Calculated properties

hybrid DFT (HSE06) predicts that strontium gallium germanide (Sr2Ga3Ge) (Pmm2) has a volume of the unit cell (Z = 1) of 153.0 Å³.

PET-MAD-S 1.6 (machine-learned potential) gives yttrium tungsten oxide (Y6WO12) (R-3) a unit cell volume (hexagonal axes, Z = 3) of 769.8 Å³.

r²SCAN+D3(BJ) predicts that MoNb2S5Se (Cm) has a volume of the unit cell of 345.4 Å³ and a number of atoms in the cell of 18.

vdW-DF-cx predicts that hexagonal B2V has a unit-cell volume of 23.33 Å³ and a number of formula units Z of 1.

DFT (PBEsol) gives barium strontium chloride (BaSr3Cl8) (Pm-3m) a unit cell volume of 342.4 Å³ and a number of formula units Z of 1.

DFT (PBEsol) predicts that TaVO5 (C2/m) has a cell volume (Z = 4) of 474.6 Å³.

DFT (r2SCAN) gives rock-salt CZr a volume of the conventional unit cell of 104.6 Å³, a number of atoms in the cell of 8 and a volume per atom of 13.07 Å³.

DFT (r2SCAN) gives Ba2Ag4O3 (Cmmm) a unit cell volume of 717.5 Å³ and a number of atoms in the cell of 36.